{"formula": "RhAl4Ge", "sg": "I41/amd, No. 141", "xc": "r2SCAN", "average interband dielectric loss factor ε″ over the 800–2500 nm band": 12}
{"formula": "Sm2Ru3Ge5", "sg": "Ibam, No. 72", "xc": "r2SCAN", "average interband dielectric loss factor ε″ over the 800–2500 nm band": 27}
{"formula": "ZrPd4Sb", "sg": "Cmmm, No. 65", "xc": "r2SCAN", "average interband dielectric loss factor ε″ over the 800–2500 nm band": 17}
{"formula": "Ti2Nb3Al4", "sg": "C2/m", "xc": "r2SCAN", "average interband dielectric loss factor ε″ over the 800–2500 nm band": 46}
{"formula": "Hf3Zr2Pt3", "sg": "P63/mcm", "xc": "r2SCAN", "average interband dielectric loss factor ε″ over the 800–2500 nm band": 34}
{"formula": "Sc3Cu2Ge4", "sg": "C2/m", "xc": "r2SCAN", "average interband dielectric loss factor ε″ over the 800–2500 nm band": 27}
{"formula": "Ba2SiS", "sg": "Cmcm, No. 63", "xc": "r²SCAN+rVV10", "average interband dielectric loss factor ε″ over the 800–2500 nm band": 5.6}
{"formula": "Y2Pt3GeSi4", "sg": "P-4m2, No. 115", "xc": "r2SCAN", "average interband dielectric loss factor ε″ over the 800–2500 nm band": 31}
{"formula": "RhCuB", "sg": "Fdd2", "xc": "r2SCAN", "average interband dielectric loss factor ε″ over the 800–2500 nm band": 36}
{"formula": "Ag3Au4Al", "sg": "P4/mmm, No. 123", "xc": "r2SCAN", "average interband dielectric loss factor ε″ over the 800–2500 nm band": 36}
{"formula": "Ta4CP2", "sg": "P-62m, No. 189", "xc": "r2SCAN", "average interband dielectric loss factor ε″ over the 800–2500 nm band": 43}
{"formula": "NiZn3", "sg": "I4/mmm", "xc": "r2SCAN", "average interband dielectric loss factor ε″ over the 800–2500 nm band": 16}
{"formula": "Zr4AgAu3", "sg": "P4mm, No. 99", "xc": "r2SCAN", "average interband dielectric loss factor ε″ over the 800–2500 nm band": 20}
{"formula": "Y2Ru5SiB2", "sg": "P4/mbm, No. 127", "xc": "r2SCAN", "average interband dielectric loss factor ε″ over the 800–2500 nm band": 32}
{"formula": "Mg2AgZn", "sg": "P4/mmm, No. 123", "xc": "r2SCAN", "average interband dielectric loss factor ε″ over the 800–2500 nm band": 41}
{"formula": "Ca6Rh2Pt", "sg": "Immm, No. 71", "xc": "r2SCAN", "average interband dielectric loss factor ε″ over the 800–2500 nm band": 32}
{"formula": "La2Ir2Ge", "sg": "C2/c, No. 15", "xc": "r2SCAN", "average interband dielectric loss factor ε″ over the 800–2500 nm band": 34}
{"formula": "Ba2NiCuAs2", "sg": "P-6m2, No. 187", "xc": "r2SCAN", "average interband dielectric loss factor ε″ over the 800–2500 nm band": 12}
{"formula": "Pt9In2Ga", "sg": "P4/mmm, No. 123", "xc": "r2SCAN", "average interband dielectric loss factor ε″ over the 800–2500 nm band": 26}
{"formula": "LaZrIr", "sg": "P4/nmm, No. 129", "xc": "r2SCAN", "average interband dielectric loss factor ε″ over the 800–2500 nm band": 20}
{"formula": "perovskite SrPdH3", "xc": "r2SCAN", "average interband dielectric loss factor ε″ over the 800–2500 nm band": 7.1}
{"formula": "V3AlB4", "sg": "Pmmm, No. 47", "xc": "r2SCAN", "average interband dielectric loss factor ε″ over the 800–2500 nm band": 28}
{"formula": "La3Co2Si2N3", "sg": "I4/mmm, No. 139", "xc": "r2SCAN", "average interband dielectric loss factor ε″ over the 800–2500 nm band": 8.0}
{"formula": "Zr2Ni2As3", "sg": "C2/m, No. 12", "xc": "r2SCAN", "average interband dielectric loss factor ε″ over the 800–2500 nm band": 35}
{"formula": "CrCo2ZnC", "sg": "P4/mmm, No. 123", "xc": "r2SCAN", "average interband dielectric loss factor ε″ over the 800–2500 nm band": 21}
{"formula": "Sr3Pt2Sb4", "sg": "C2/m, No. 12", "xc": "r²SCAN+rVV10", "average interband dielectric loss factor ε″ over the 800–2500 nm band": 27}
{"formula": "NiAsTe", "sg": "P21/c", "xc": "r2SCAN", "average interband dielectric loss factor ε″ over the 800–2500 nm band": 26}
{"formula": "Ti2MoRu", "sg": "P4/mmm, No. 123", "xc": "r2SCAN", "average interband dielectric loss factor ε″ over the 800–2500 nm band": 34}
{"formula": "HfZrSnN", "sg": "P-6m2, No. 187", "xc": "r2SCAN", "average interband dielectric loss factor ε″ over the 800–2500 nm band": 33}
{"formula": "Ba3AgAl4", "sg": "Pmmn, No. 59", "xc": "r2SCAN", "average interband dielectric loss factor ε″ over the 800–2500 nm band": 25}
{"formula": "RhCu2Al7", "sg": "P4/mnc", "xc": "r2SCAN", "average interband dielectric loss factor ε″ over the 800–2500 nm band": 46}
{"formula": "Hf2MnZn", "sg": "P4/mmm, No. 123", "xc": "r2SCAN", "average interband dielectric loss factor ε″ over the 800–2500 nm band": 33}